Computed values

* dittmarite-type NH4NiPO4·H2O: r2SCAN+U+rVV10 shifted to the HSE06 gap onset of direct absorption at 1 per μm 5.66 eV, calculated onset above band gap 0.02 eV, onset of direct absorption at 10 per μm 6.10 eV, direct absorption at 589 nm 0.00 per μm, efficiency of an ideal solar cell 0.5 μm thick by direct absorption 0.0 %
* C2Cs2FeO6 [#12]: r2SCAN+U shifted to the HSE06 gap onset of direct absorption at 1 per μm 5.19 eV, calculated onset above band gap 1.17 eV, onset of direct absorption at 10 per μm 5.35 eV, direct absorption at 589 nm 0.00 per μm, efficiency of an ideal solar cell 0.5 μm thick by direct absorption 0.0 %
* Ta3V(PO4)6 [P1]: r2SCAN+U shifted to the HSE06 gap onset of direct absorption at 1 per μm 3.97 eV, calculated onset above band gap 0.57 eV, onset of direct absorption at 10 per μm 6.02 eV, direct absorption at 589 nm 0.00 per μm, efficiency of an ideal solar cell 0.5 μm thick by direct absorption 0.1 %
* C6H8O6U [#2]: r2SCAN+rVV10 shifted to the HSE06 gap onset of direct absorption at 1 per μm 4.72 eV, calculated onset above band gap 0.04 eV, onset of direct absorption at 10 per μm 4.97 eV, direct absorption at 589 nm 0.00 per μm, efficiency of an ideal solar cell 0.5 μm thick by direct absorption 0.0 %
* SrGdO(BO3) [Pnma]: r2SCAN shifted to the HSE06 gap onset of direct absorption at 1 per μm 6.03 eV, calculated onset above band gap 0.33 eV, onset of direct absorption at 10 per μm 6.54 eV, direct absorption at 589 nm 0.00 per μm, efficiency of an ideal solar cell 0.5 μm thick by direct absorption 0.0 %
* Li5O4Sb [#11]: r2SCAN shifted to the HSE06 gap onset of direct absorption at 1 per μm 4.43 eV, calculated onset above band gap 0.34 eV, onset of direct absorption at 10 per μm 4.56 eV, direct absorption at 589 nm 0.00 per μm, efficiency of an ideal solar cell 0.5 μm thick by direct absorption 0.0 %
* AgK3O2 [#72]: r2SCAN shifted to the HSE06 gap onset of direct absorption at 1 per μm 3.80 eV, calculated onset above band gap 0.69 eV, onset of direct absorption at 10 per μm 4.34 eV, direct absorption at 589 nm 0.00 per μm, efficiency of an ideal solar cell 0.5 μm thick by direct absorption 0.7 %
* BaCrF8Sr2 [#2]: r2SCAN+U shifted to the HSE06 gap onset of direct absorption at 1 per μm 4.95 eV, calculated onset above band gap 0.23 eV, onset of direct absorption at 10 per μm 9.08 eV, direct absorption at 589 nm 0.00 per μm, efficiency of an ideal solar cell 0.5 μm thick by direct absorption 0.0 %
* ZnF2·4H2O [#29]: r2SCAN+rVV10 shifted to the HSE06 gap onset of direct absorption at 1 per μm 7.87 eV, calculated onset above band gap 0.74 eV, onset of direct absorption at 10 per μm 8.89 eV, direct absorption at 589 nm 0.00 per μm, efficiency of an ideal solar cell 0.5 μm thick by direct absorption 0.0 %
* Cr2FeO8Rb [#62]: r2SCAN+U shifted to the HSE06 gap onset of direct absorption at 1 per μm 3.39 eV, calculated onset above band gap 0.07 eV, onset of direct absorption at 10 per μm 3.52 eV, direct absorption at 589 nm 0.00 per μm, efficiency of an ideal solar cell 0.5 μm thick by direct absorption 1.7 %
* Li10Mg4O9 [#137]: r2SCAN shifted to the HSE06 gap onset of direct absorption at 1 per μm 5.61 eV, calculated onset above band gap 0.01 eV, onset of direct absorption at 10 per μm 6.36 eV, direct absorption at 589 nm 0.00 per μm, efficiency of an ideal solar cell 0.5 μm thick by direct absorption 0.0 %
* Li2Mo2NpO10 [#2]: r2SCAN shifted to the HSE06 gap onset of direct absorption at 1 per μm 5.13 eV, calculated onset above band gap 1.27 eV, onset of direct absorption at 10 per μm 5.31 eV, direct absorption at 589 nm 0.00 per μm, efficiency of an ideal solar cell 0.5 μm thick by direct absorption 0.0 %
* Co2F7K2Na [#5]: r2SCAN+U shifted to the HSE06 gap onset of direct absorption at 1 per μm 6.10 eV, calculated onset above band gap 0.99 eV, onset of direct absorption at 10 per μm 7.22 eV, direct absorption at 589 nm 0.00 per μm, efficiency of an ideal solar cell 0.5 μm thick by direct absorption 0.0 %
* F4O2ReTl2 [#12]: r2SCAN+rVV10 shifted to the HSE06 gap onset of direct absorption at 1 per μm 3.29 eV, calculated onset above band gap 0.07 eV, onset of direct absorption at 10 per μm 4.87 eV, direct absorption at 589 nm 0.00 per μm, efficiency of an ideal solar cell 0.5 μm thick by direct absorption 0.7 %
* AlCaF14Mg3Na3 [#166]: r2SCAN shifted to the HSE06 gap onset of direct absorption at 1 per μm 9.40 eV, calculated onset above band gap 0.06 eV, onset of direct absorption at 10 per μm 10.12 eV, direct absorption at 589 nm 0.00 per μm, efficiency of an ideal solar cell 0.5 μm thick by direct absorption 0.0 %
* C10H16Ag2Br4N4 [#14]: r2SCAN+rVV10 shifted to the HSE06 gap onset of direct absorption at 1 per μm 4.16 eV, calculated onset above band gap 0.00 eV, onset of direct absorption at 10 per μm 4.68 eV, direct absorption at 589 nm 0.00 per μm, efficiency of an ideal solar cell 0.5 μm thick by direct absorption 0.0 %
* magnesia (MgO) [#186]: r2SCAN shifted to the HSE06 gap onset of direct absorption at 1 per μm 5.28 eV, calculated onset above band gap 0.04 eV, onset of direct absorption at 10 per μm 5.74 eV, direct absorption at 589 nm 0.00 per μm, efficiency of an ideal solar cell 0.5 μm thick by direct absorption 0.0 %
* AgCl6MnY [#163]: r2SCAN+U+rVV10 shifted to the HSE06 gap onset of direct absorption at 1 per μm 4.80 eV, calculated onset above band gap 0.24 eV, onset of direct absorption at 10 per μm 5.26 eV, direct absorption at 589 nm 0.00 per μm, efficiency of an ideal solar cell 0.5 μm thick by direct absorption 0.0 %
* C3H5KN2O5 [#58]: r2SCAN+rVV10 shifted to the HSE06 gap onset of direct absorption at 1 per μm 5.42 eV, calculated onset above band gap 0.63 eV, onset of direct absorption at 10 per μm 5.67 eV, direct absorption at 589 nm 0.00 per μm, efficiency of an ideal solar cell 0.5 μm thick by direct absorption 0.0 %
* chromium orthoniobate (CrNbO4) [#12]: r2SCAN+U shifted to the HSE06 gap onset of direct absorption at 1 per μm 4.40 eV, calculated onset above band gap 0.12 eV, onset of direct absorption at 10 per μm 4.79 eV, direct absorption at 589 nm 0.00 per μm, efficiency of an ideal solar cell 0.5 μm thick by direct absorption 0.0 %
* S3Th [#11]: r2SCAN+rVV10 shifted to the HSE06 gap onset of direct absorption at 1 per μm 3.34 eV, calculated onset above band gap 0.50 eV, onset of direct absorption at 10 per μm 3.82 eV, direct absorption at 589 nm 0.00 per μm, efficiency of an ideal solar cell 0.5 μm thick by direct absorption 2.4 %
* La2P3N7 [C2/c]: r2SCAN shifted to the HSE06 gap onset of direct absorption at 1 per μm 4.26 eV, calculated onset above band gap 0.29 eV, onset of direct absorption at 10 per μm 4.79 eV, direct absorption at 589 nm 0.00 per μm, efficiency of an ideal solar cell 0.5 μm thick by direct absorption 0.0 %
* C2MnO6Sr [#148]: r2SCAN+U shifted to the HSE06 gap onset of direct absorption at 1 per μm 5.66 eV, calculated onset above band gap 0.21 eV, onset of direct absorption at 10 per μm 5.96 eV, direct absorption at 589 nm 0.00 per μm, efficiency of an ideal solar cell 0.5 μm thick by direct absorption 0.0 %
* BiF6O2 [#2]: r2SCAN+rVV10 shifted to the HSE06 gap onset of direct absorption at 1 per μm 2.96 eV, calculated onset above band gap 0.00 eV, onset of direct absorption at 10 per μm 3.45 eV, direct absorption at 589 nm 0.00 per μm, efficiency of an ideal solar cell 0.5 μm thick by direct absorption 3.4 %